DFT results

At the HISS level, V4WAl [P4/mmm] shows a calculated E_g of 0.0 eV.
According to r2SCAN, Ta₂TcB₂ [P4/mbm, #127] has an average volume per atom of 12 Å3/atom.